Calculated properties

crystal	space group	functional	result
Ba1 F1 P1 Zn1	P4/nmm	DFT (r2SCAN)	vibrational entropy at 50 K 14.0 J/(mol K); vibrational entropy at 100 K 44.8 J/(mol K); vibrational entropy at 200 K 96.8 J/(mol K); vibrational entropy at 298 K 132.4 J/(mol K); vibrational entropy at 600 K 199.6 J/(mol K); vibrational entropy at 1000 K 250.0 J/(mol K)
MnPO4·H2O	C2/c	r2SCAN+U	vibrational entropy at 100 K 25.2 J/(mol K); vibrational entropy at 200 K 73.8 J/(mol K); vibrational entropy at 298 K 118.8 J/(mol K); vibrational entropy at 600 K 225.0 J/(mol K); vibrational entropy at 1000 K 320.4 J/(mol K)